Y6PdSi2 (space group P-62m) / r²SCAN / Y-4d N(EF) per eV per Y atom: 0.78 / Pd-4d N(EF) per eV per Pd atom: 0.18 / Si-3p N(EF) per eV per Si atom: 0.33
Ba2Au3InSb4 (space group P-4m2) / r²SCAN+rVV10 / Ba-5d N(EF) per eV per Ba atom: 0.16 / Au-5d N(EF) per eV per Au atom: 0.098 / In-5s N(EF) per eV per In atom: 0.15 / In-5p N(EF) per eV per In atom: 0.17 / Sb-5s N(EF) per eV per Sb atom: 0.039 / Sb-5p N(EF) per eV per Sb atom: 0.35
Pd5Ga2Ge (space group Pbam) / r²SCAN / Pd-4d N(EF) per eV per Pd atom: 0.28 / Ga-4s N(EF) per eV per Ga atom: 0.059 / Ga-4p N(EF) per eV per Ga atom: 0.42 / Ge-4s N(EF) per eV per Ge atom: 0.086 / Ge-4p N(EF) per eV per Ge atom: 0.31
Ca2Ag5Zn12 (space group R-3m) / r²SCAN / Ca-3d N(EF) per eV per Ca atom: 0.67 / Ag-4d N(EF) per eV per Ag atom: 0.037 / Zn-3d N(EF) per eV per Zn atom: 0.006
La2Pd4Au2Ge (space group I4/mmm) / r²SCAN / La-5d N(EF) per eV per La atom: 0.63 / La-4f N(EF) per eV per La atom: 0.071 / Pd-4d N(EF) per eV per Pd atom: 0.14 / Au-5d N(EF) per eV per Au atom: 0.065 / Ge-4s N(EF) per eV per Ge atom: 0.053 / Ge-4p N(EF) per eV per Ge atom: 0.22
Zr2VFe5B2 (space group P4/mbm) / r²SCAN / Zr-4d N(EF) per eV per Zr atom: 0.35 / V-3d N(EF) per eV per V atom: 0.56 / Fe-3d N(EF) per eV per Fe atom: 1.06 / B-2p N(EF) per eV per B atom: 0.15
V5Ga2Si (space group I4/mcm) / r²SCAN / V-3d N(EF) per eV per V atom: 0.42 / Ga-4s N(EF) per eV per Ga atom: 0.006 / Ga-4p N(EF) per eV per Ga atom: 0.098 / Si-3p N(EF) per eV per Si atom: 0.076
Y4RuSe3 (space group Cmmm) / r²SCAN / Y-4d N(EF) per eV per Y atom: 0.73 / Ru-4d N(EF) per eV per Ru atom: 0.45 / Se-4p N(EF) per eV per Se atom: 0.072
HfMn6Ga2Sn4 (space group P6/mmm) / r²SCAN / Hf-5d N(EF) per eV per Hf atom: 0.71 / Mn-3d N(EF) per eV per Mn atom: 0.61 / Ga-4s N(EF) per eV per Ga atom: 0.027 / Ga-4p N(EF) per eV per Ga atom: 0.19 / Sn-5s N(EF) per eV per Sn atom: 0.028 / Sn-5p N(EF) per eV per Sn atom: 0.23
TbPt2In (space group P6_3/mmc) / r²SCAN / Tb-5d N(EF) per eV per Tb atom: 0.56 / Pt-5d N(EF) per eV per Pt atom: 0.21 / In-5s N(EF) per eV per In atom: 0.048 / In-5p N(EF) per eV per In atom: 0.70
V2MnCo3Ga2 (space group Pn-3m) / r²SCAN / V-3d N(EF) per eV per V atom: 0.47 / Mn-3d N(EF) per eV per Mn atom: 0.47 / Co-3d N(EF) per eV per Co atom: 0.18 / Ga-4s N(EF) per eV per Ga atom: 0.004 / Ga-4p N(EF) per eV per Ga atom: 0.059
ScCo2BC (space group Cmcm) / r²SCAN / Sc-3d N(EF) per eV per Sc atom: 0.44 / Co-3d N(EF) per eV per Co atom: 0.85 / B-2p N(EF) per eV per B atom: 0.17 / C-2p N(EF) per eV per C atom: 0.25